formula, symmetry, case, theory, remark, result
LiAsF6, R-3, "F vacancy, in the growth that favours it most", r2SCAN with HSE06 band edges, -, formation energy ΔEf with the Fermi level at the center of the bandgap 1.05 eV
C16H14MnN8, P21/c, -, r2SCAN+rVV10, -, mean Bader atomic volume of manganese 9.9 Å3; mean Bader atomic volume of carbon 9.7 Å3; mean Bader atomic volume of nitrogen 18.0 Å3; mean Bader atomic volume of hydrogen 6.6 Å3
C20H24N2O6S2, P-1, -, r2SCAN+rVV10, -, elastic constant C45 3.1 GPa; elastic constant C46 1.1 GPa; elastic constant C56 -0.9 GPa
(H3O)Ag(HSO4)2, P21/c, -, r2SCAN+rVV10, -, CBM effective mass 0.56 mₑ
La3BiPO, P21/m, -, r2SCAN+rVV10, -, modulus of rigidity (G) 32.8 GPa; elastic modulus 82.1 GPa; ν 0.25; volumetric mass density 6.28 g/cm³; bulk modulus 54.6 GPa; elastic anisotropy index Aᵁ 0.70
CoAg6, R-3m, -, PET-OMat-S (machine-learned potential), -, min. optical phonon freq. at Γ (imag. as negative) 57.29 cm-1
Ba3Ge2N2, P21/m, -, HSE06+SOC, -, 300 K thermoelectric power (TEP) without doping -4 μV/K; 600 K thermoelectric power (TEP) without doping -10 μV/K; 900 K thermoelectric power (TEP) without doping -15 μV/K
Fe2Pd4SeS3, Cm, -, DFT-LDA, -, average DOS within approximately ±0.2 eV of the Fermi level 0.524 states/eV per atom
Rb2NaNbOF5, I4mm, -, HSE, -, highest Nb on-site moment magnitude within atom-centered spheres 0.39 μ_B
β-lead tellurite, -, -, r2SCAN+rVV10, -, E_form -1.3 eV atom⁻¹
MnAsS4, C2/m, -, r2SCAN+rVV10, -, cell length a 11.63 Å; b-axis length 3.388 Å; cell length c 5.941 Å; volumetric mass density 3.713 g/cm³; average nearest-neighbor distance 2.339 Å; interaxial angle β in the conventional cell 99.58 degrees
CsK2LaCl6, R3, -, r2SCAN+rVV10 shifted to the HSE06 gap, -, long-wavelength refractive index 1.56; electronic part of the relative permittivity (εel) 2.44; refractive index n (λ = 589 nm) 1.58; optical anisotropy Δn in the long-wavelength limit 0.004; birefringence Δn at 589 nm 0.004; Abbe value 49
CaNi3(P2O7)2, P21/c, at 600 K, r2SCAN+U, -, median phonon mean free path for heat conduction 11 nm; median velocity of the phonons responsible for heat conduction 3.5 km s⁻¹; median lifetime of heat-carrying phonons 2.9 ps
Ba3Y2Cu2PtO10, C2/m, at 300 K, r²SCAN, -, median phonon mean free path for heat conduction 29 nm; median velocity of the phonons responsible for heat conduction 2.4 km s⁻¹; median lifetime of heat-carrying phonons 10 ps
PtSeO4, I-4, -, GGA-PBEsol, without LO-TO splitting, highest-frequency Γ mode without LO–TO splitting 691 cm-1
WCo5, P-62m, -, r²SCAN, -, dNN(Co–Co) 2.47 Å; closest W–Co contact distance 2.53 Å